Calculations on BiSbSeTe₂ (P2/m) with r2SCAN0 (remark: doubtful: it includes the strain energy of another functional's geometry) yield an energy of mixing from Sb2SeTe2 and Bi2SeTe2 in the R-3m structure of 1.687 meV/atom.